Simulation summary

At the r²SCAN+rVV10 level, Sc₂O₃(100) (Ia3̄) on top of PbSe(100) (Fm3̄m) shows a work of separation of 0.956 J/m², a shortest distance across of 2.27 Å and an interface dipole of -0.509 eV.
According to r²SCAN+rVV10, Ga₃PO₇(112̄0) (R3m) on top of Tm₂O₂S(0001) (P3̄m1) has a work of separation of 1.79 J/m² and a shortest distance across of 1.83 Å.
According to r²SCAN+rVV10, WTe₂(001) (Pmn2₁) on top of TiC(100) (Fm3̄m) has a work of separation of 0.541 J/m², a shortest distance across of 2.97 Å and a contact potential of -0.140 eV.
At the r²SCAN+rVV10 level, P4/nmm HfSiS(001) on P63/mmc Mg(0001) shows a work of separation of 0.667 J/m², a shortest distance across of 2.49 Å and a contact potential of 0.882 eV.
According to r²SCAN+rVV10, Zr₃Te(100) (I4̄) on top of LaNi₂(100) (Fd3̄m) has a work of separation of 2.83 J/m², a shortest distance across of 2.35 Å and a contact potential of -0.198 eV.
According to r²SCAN+rVV10, CoGe₂(110) (Cmce) on top of TaIr₃(110) (Pm3̄m) has a work of separation of 4.68 J/m², a shortest distance across of 2.36 Å and a contact potential of -0.0361 eV.
At the r²SCAN+rVV10 level, Fdd2 PtF4(010) on P63mc ZnO(10-10) shows a work of separation of 0.917 J/m², a shortest distance across of 1.98 Å and an interface dipole of 4.10 eV.
At the r²SCAN+rVV10 level, Y₃Ge₅(010) (Fdd2) on top of TiSi(001) (Pnma) shows a work of separation of 1.83 J/m², a shortest distance across of 2.42 Å and a contact potential of -0.361 eV.
At the r²SCAN+rVV10 level, P-3m1 TiS2(0001) on 4H SiC(10-10) shows a work of separation of 1.28 J/m², a shortest distance across of 1.83 Å and an interface dipole of 1.51 eV.
According to r²SCAN+rVV10, BeSe(100) (F4̄3m) on top of CaWO₄(001) (I4₁/a) has a work of separation of 1.35 J/m², a shortest distance across of 1.64 Å and an interface dipole of 1.23 eV.
At the r²SCAN+rVV10 level, PdCoO₂(0001) (R3̄m) on top of Bi₂MoO₆(120) (Pca2₁) (remark: this method failed a lab check: work of separation) shows a work of separation of 1.98 J/m².
According to r²SCAN+rVV10, Nb₅N₆(101̄0) (P6₃/mcm) on top of ZnS(100) (F4̄3m) (remark: this method failed a lab check: work of separation) has a work of separation of 1.85 J/m².
At the r²SCAN+rVV10 level, a film of W(110) on TiAl-ended antiperovskite-type Ti₃AlC(001) shows a work of separation of 4.06 J/m², a work of adhesion (at most twice the metal's surface energy) of 4.06 J/m², a contact angle of 87.8 degrees and a spacing of 2.18 Å.
At the r²SCAN+rVV10 level, F-43m YNiSb(110) on Fm-3m Rb2S(110) shows a work of separation of 0.945 J/m², a shortest distance across of 2.33 Å and an interface dipole of 2.45 eV.
According to r²SCAN+rVV10, AlGaAs₂(112) (P4̄m2) [zincblende (110)] on top of CuAlSe₂(110) (I4̄2d), coincidence cell 2 has a work of separation of 1.44 J/m², a shortest distance across of 2.32 Å and an interface dipole of -0.09 eV.
According to r²SCAN+rVV10, TiSe(101̄0) (P6₃/mmc) on top of TiO(001) (C2/m) has a work of separation of 1.28 J/m², a shortest distance across of 2.02 Å and a contact potential of 1.12 eV.
At the r²SCAN+rVV10 level, BaSe(100) (Fm3̄m) on top of CaSe(100) (Fm3̄m) shows a work of separation of 0.375 J/m², a shortest distance across of 3.33 Å and an interface dipole of -0.398 eV.
At the r²SCAN+rVV10 level, AuZn(111) (Pm3̄m) on top of Cr₂O₃(0001) (R3̄c) (remark: this method failed a lab check: work of separation) shows a work of separation of 1.28 J/m².
At the r²SCAN+rVV10 level, I41/a CaMoO4(001) on Pnna GeAsSe(001) shows a work of separation of 0.33 J/m², a shortest distance across of 3.09 Å and an interface dipole of 0.21 eV.
At the r²SCAN+rVV10 level, AgAlTe₂(101) (I4̄2d) on top of Ca₂PI(0001) (R3̄m) shows a work of separation of 0.360 J/m², a shortest distance across of 2.64 Å and an interface dipole of 0.496 eV.
At the r²SCAN+rVV10 level, Fm-3m Co2FeAl(100) on P63mc BeO(10-10) (remark: this method failed a lab check: work of separation) shows a work of separation of 1.30 J/m².
According to r²SCAN+rVV10, PrScO₃(100) (Pnma) on top of YScO₃(001) (Pnma) has a work of separation of 2.91 J/m², a shortest distance across of 2.04 Å and an interface dipole of 0.121 eV.
According to r²SCAN+rVV10, TiN(100) (Fm3̄m) on top of PdSb₂(100) (Pa3̄) has a work of separation of 1.07 J/m², a shortest distance across of 2.84 Å and a contact potential of -1.82 eV.
According to r²SCAN+rVV10, WC(101̄0) (P6̄m2) on top of Mo₂B(211) (I4/mcm) has a work of separation of 5.31 J/m², a shortest distance across of 1.60 Å and a contact potential of 0.640 eV.
At the r²SCAN+rVV10 level, K(100) (Im3̄m) on top of Ba₂Bi₂O₅(011) (P2₁/c) (remark: this method failed a lab check: work of separation) shows a work of separation of 0.561 J/m².
At the r²SCAN+rVV10 level, BaTiO₃(100) (P4mm) on top of CdS(101̄0) (P6₃mc) shows a work of separation of 0.752 J/m², a shortest distance across of 2.22 Å and an interface dipole of -0.834 eV.
At the r²SCAN+rVV10 level, CaZrO₃(010) (Pnma) on top of Ca₃WO₆(001) (P2₁/c) shows a work of separation of 2.97 J/m², a shortest distance across of 2.01 Å and an interface dipole of 1.07 eV.
According to r²SCAN+rVV10, Pt₂Te₃(0001) (R3̄m) on top of MoSe₂(0001) (P6₃/mmc) (remark: this method failed a lab check: work of separation) has a work of separation of 0.309 J/m².
At the r²SCAN+rVV10 level, Ni₃N(0001) (P6₃22) on top of W(111) (Im3̄m) shows a work of separation of 4.93 J/m², a shortest distance across of 2.30 Å and a contact potential of 1.15 eV.
According to r²SCAN+rVV10, BaS₃(001) (P4̄2₁m) on top of InP(110) (F4̄3m), coincidence cell 3 has a work of separation of 0.676 J/m², a shortest distance across of 2.07 Å and an interface dipole of 0.0667 eV.
According to r²SCAN+rVV10, AlAs(111)B (F4̄3m) on top of InSe(0001) (R3m), coincidence cell 2 has a work of separation of 0.440 J/m², a shortest distance across of 2.49 Å and an interface dipole of 0.541 eV.
At the r²SCAN+rVV10 level, a film of Ta(110) on SnO2-ended cubic perovskite-type BaSnO₃(001) (remark: this method failed its lab check) shows a work of separation of 2.93 J/m², a work of adhesion (at most twice the metal's surface energy) of 2.93 J/m² and a contact angle of 89 degrees.